Computed values

Q: What does DFT (LDA) give for the potassium iridium selenide KIrSe₂ (P-3m1)?
A: The unit cell volume is 88.77 Å³ and the number of formula units Z is 1.

Task: estimate the rev-vdW-DF2 result for As₂Ge₃Zn (I-4m2).
Answer: volume of the unit cell (12 atoms) 279.2 Å³

Task: estimate the DFT (PBEsol) result for HfZr3Ga2 (Fmm2).
Answer: volume of the conventional unit cell 469.1 Å³, number of atoms in the cell 24 and volume per atom 19.54 Å³

Task: estimate the DFT (r2SCAN) result for CeRu2Ga2B (P4/mmm).
Answer: unit cell volume 97.20 Å³ and number of atoms in the cell 6

Task: estimate the DFT (r2SCAN) result for AsK₄Na₂P (P-6m2).
Answer: cell volume 250.2 Å³ and number of formula units Z 1

Q: What does hybrid DFT (HSE06) give for Al₂BaS₂Se₂ (Fddd)?
A: The conventional cell volume is 6178 Å³ and the number of atoms in the cell is 224.

Q: What does DFT (r2SCAN) give for AsHf₁₅O₃₂ (P1)?
A: The unit cell volume is 1110 Å³ and the number of atoms in the cell is 96.

Q: What does hybrid DFT (HSE06) give for Cl₂HfI₄K₂ (C2/m)?
A: The cell volume V (Z = 2) is 710.8 Å³.